* BiFe2OsO8 [Cmmm, no. 65]: r2SCAN+U Bi 6s orbital occupancy per atom 1.3, centre of gravity of the occupied Bi 6s states with respect to the Fermi energy -9.49 eV, Bi 6p orbital occupancy per atom 1.1, centre of gravity of the occupied Bi 6p states with respect to the Fermi energy -5.61 eV, Fe 3d orbital occupancy per atom 5.6, centre of gravity of the occupied Fe 3d states with respect to the Fermi energy -6.77 eV
* LiMgTi4N6 [Pmmm, no. 47]: r2SCAN volumetric mass density 4.51 g/cm³, ΔE vs. competing phases 12 meV atom⁻¹, cohesive energy of the solid 5.89 eV atom⁻¹, density of states at the Fermi level 0.17 per eV per atom
* Nb3SiTe6 [Pnma, no. 62]: r2SCAN+rVV10 centre of gravity of the occupied Te 5p states with respect to the Fermi energy -2.84 eV
* Zr3RuO [Cmcm], dilute Rh solute: r2SCAN (remark: it replaces Ru) enthalpy of solution at saturation -0.21 eV, volume change -0.3 Å³ per solute atom
* ordered MgGeS1.5Se0.5 [R-3m, no. 166]: PBEsol atomic volume 19 A^3/atom
* CdBeS2 [I-42d, no. 122], at 300 K: r2SCAN lattice component of thermal conductivity (κl) 9.0 W/m-K, lattice thermal conductivity κ_pure of isotopically pure material 9.3 W/m-K, lattice thermal conductivity of a polycrystal with 100 nm grains 3.5 W/m-K, lattice thermal diffusivity 4.9 mm²/s, CV/V 1.83 MJ/(m³ K), heat-capacity-weighted anharmonic linewidth (% of frequency) 1.2
* Ba4GeP4 [P-43n], at 300 K: r2SCAN+rVV10 frequency below which phonons contribute 50% of κL in 100 nm grains 33 cm^-1, frequency below which phonons contribute 90% of κL in 100 nm grains 57 cm^-1
* CaCu2Sb2O4Se2 [P-1, no. 2], As at the Se position, 1 in 8: r2SCAN+D3(BJ) (remark: doubtful) substitution energy E_sub 1.0 eV
* MgCd2HgS4 [P3m1]: HSE06 calculated smallest direct gap 1.840 eV, VRH shear modulus G 18.80 GPa, Hill-averaged Young's modulus 51.02 GPa, elastic tensor component C11 86.16 GPa, elastic tensor component C12 50.07 GPa, elastic tensor component C13 41.95 GPa
* In2GeS [I-42d, no. 122]: r2SCAN magnetization M 0.0 μB/atom
* Sc2Se2S [Immm, no. 71]: r2SCAN bulk elastic modulus 56 GPa
* LaPt2Zn2 [I4/mmm, no. 139]: r2SCAN superconducting transition temperature for μ* = 0.10 0.72 K, superconducting transition temperature for μ* = 0.16 0.20 K
* CoSi2 [P4/mmm, no. 123]: r2SCAN wavenumber of the lowest-lying optical phonon at the Brillouin zone centre (negative if imaginary) 224.1 cm^-1
* amorphous Si0.77Sr0.14Mg0.09O1.42N0.23: r2SCAN (remark: a learned potential made the glass) formation energy -2.680 eV atom⁻¹
* PbMn2O6 [P-31m]: r2SCAN+U absolute local spin moment on Mn including SOC 2.55 μ_B
* ScTaMn4 [R3m, no. 160]: r2SCAN Sc-3d N(EF) per eV per Sc atom 0.34, Ta-5d N(EF) per eV per Ta atom 0.61, Mn-3d N(EF) per eV per Mn atom 0.43
* NaCd4P3 [R-3m, no. 166]: r2SCAN with spin–orbit coupling (remark: The undoped crystal's own electrons and holes change the coefficient by 10 μV/K or more up to 10¹⁸ per cm³ at 600 K and up to 10¹⁹ at 900 K, and the second set's often at heavier doping and lower temperature too. Those values, of which some even have their sign reversed, hang on the gap, and on giving electrons and holes the same relaxation time. r2SCAN usually makes a gap too narrow. HSE06 gives these bands a gap of 0.65 eV) intrinsic carrier concentration ni at room temperature 2.1e+15 per cm³, intrinsic carrier concentration ni at T = 600 K 2.9e+17 per cm³, intrinsic carrier concentration ni at T = 900 K 2.2e+18 per cm³
* HfTaO4 [P4/nmm], at 10 GPa: r2SCAN (remark: doubtful: the average over energy may be far from the value at the Fermi level itself, and can even change the other way) near-Fermi-level density of states (DOS, window half-width ≈ 0.4 eV) 0.638 states/eV per atom
* Y(0001)/monolayer InSe contact: r2SCAN+rVV10 (remark: the sheet didn't stay whole) unrelaxed work of separation W_sep 5.171 J m-2, out-of-plane spacing between the 2D layer and the electrode 1.596 Å, work function Φ of the contact 3.326 eV, vacuum level change (sheet-covered minus bare surface) 1.814 eV
* GaH2P3O10·2H2O [P2/c, no. 13]: r2SCAN+rVV10 E_form -1.8 eV atom⁻¹
* orthorhombic Sb2Se3(101)/rhombohedral RbLuSe2(10-11) junction: r2SCAN+rVV10 work of separation W_sep 0.526 J m-2, shortest interatomic distance across the interface 2.71 Å, interface dipole potential step ΔV 1.24 eV
* Sc3As2S [Immm]: r2SCAN (remark: metallic, and in good metals electrons carry most of the heat) electronic heat conductivity λe at room temperature by the Wiedemann–Franz–Lorenz law 44 W/m-K, K/G 1.43, speed of sound (longitudinal) 6.41 km s⁻¹, sound velocity vT (shear mode) 3.86 km s⁻¹, average elastic wave velocity vm 4.26 km s⁻¹, Debye temperature θD 471 K, theoretical minimum κL 1.1 W/m-K
* monoclinic HfTe3(001)/tetragonal LaOF(100) junction: r2SCAN+rVV10 (remark: this method failed a lab check: work of separation) work of separation W_sep 0.35 J m-2
* Zn6IrPt [P4/mmm, no. 123]: LDA near-Fermi-level density of states (DOS, window half-width ≈ 0.2 eV) 0.285 states/eV per atom